Computed values

r2SCAN gives Ca2Cu4Ge3Sn (P-4m2, No. 115) a main component V_zz of the EFG tensor at Ca of 1.17 ×10²¹ V/m², a calcium electric field gradient (EFG) asymmetry parameter of 0.15, a magnitude of C_Q(Ca) of 1.15 MHz, a maximum calcium nuclear quadrupole resonance (NQR) frequency of 0.247 MHz, a main component V_zz of the EFG tensor at Sn of -16.3 ×10²¹ V/m² and a tin electric field gradient (EFG) asymmetry parameter of 0.00.